Within r²SCAN with spin–orbit coupling, holes in InGaF6 (R-3) (remark: The holes are so heavy that they may hop rather than move in bands, which the calculation assumes) is found to have a thermoelectric power (TEP) at 600 K with doping of 1e+18 per cubic centimetre of 887 μV K⁻¹, a thermoelectric power (TEP) at 600 K with doping of 1e+19 per cubic centimetre of 689 μV K⁻¹, a thermoelectric power (TEP) at 600 K with doping of 1e+20 per cubic centimetre of 491 μV K⁻¹ and a thermoelectric power (TEP) at 600 K with doping of 1e+21 per cubic centimetre of 294 μV K⁻¹.

Within r²SCAN with HSE06 band edges, Si(001) contacted by Hf2Si, with C segregated at the interface (remark: this method failed its lab check) is found to have an Ec − EF at the interface of 0.31 eV and an EF − Ev at the interface of 0.81 eV.